| Formula | Symmetry | Method | Remark | Result |
|---|---|---|---|---|
| Co₄Sb₄TeSe₃ | #146 | r2SCAN meta-GGA | - | volume of the unit cell (hexagonal axes) 672.3 Å³; number of formula units Z 3; volume per atom 18.67 Å³ |
| Na2La4Cd2O9 | R-3m | r2SCAN meta-GGA | - | volume of the unit cell (hexagonal axes) 803.2 Å³; number of atoms in the cell 51 |
| Mg-Y-Cu compound MgYCu₄ | #216 | PET-MAD-S 1.6 (machine-learned potential) | - | volume of the unit cell (24 atoms) 367.2 Å³ |
| RuPdO₄ (ruthenium palladium oxide) | #65 | r2SCAN meta-GGA | - | volume of the unit cell (12 atoms) 127.7 Å³ |
| Co-Pt-Cd compound CoPt₄Cd | #123 | DFT (PBEsol) | - | volume of the unit cell 88.85 Å³; number of formula units Z 1; volume per atom 14.81 Å³ |
| AgMg₂InSe₄ (silver magnesium indium selenide) | #8 | HSE06 hybrid DFT | - | volume of the unit cell 436.6 Å³; number of atoms in the cell 16 |
| Mo₂Re₂FeCoGa₂ | #115 | PET-OMat-S (machine-learned potential) | - | volume of the unit cell (Z = 1) 112.0 Å³ |
| CdZnPb₂Sb₄ (cadmium zinc lead antimonide) | #82 | r2SCAN meta-GGA | - | volume of the unit cell 556.5 Å³; number of formula units Z 2 |
| La3Zn2Al | P4/mmm | r2SCAN meta-GGA | - | volume of the unit cell (Z = 1) 161.2 Å³ |
| Pd₂Ge (palladium germanide) | #194 | DFT (PBEsol) | - | volume of the unit cell (Z = 2) 87.66 Å³; volume per atom 14.61 Å³ |
| Cu₂MnSiS₃Te | #8 | PET-OMat-S (machine-learned potential) | not the ground state | volume of the unit cell 327.0 Å³; number of atoms in the cell 16; volume per atom 20.44 Å³ |
| Bi₂HfO₄F₂ | #139 | HSE06 hybrid DFT | - | volume of the unit cell (Z = 2) 237.2 Å³ |
| Bi₇MoO₈(NO₃)₈ | #8 | r2SCAN+rVV10 | - | volume of the unit cell (96 atoms) 1212 Å³ |
| Cd₂MnI₆ (cadmium manganese iodide) | #162 | r2SCAN+rVV10 | - | volume of the unit cell 316.1 Å³; number of atoms in the cell 9; volume per atom 35.12 Å³ |
| Mg2NCl | I-42d | r2SCAN meta-GGA | - | volume of the unit cell 282.2 Å³; number of formula units Z 4 |
| Al3BAs4 | Cm | r2SCAN meta-GGA | doubtful: two programs disagree under PBEsol | volume of the unit cell (16 atoms) 327.5 Å³; volume per atom 20.47 Å³ |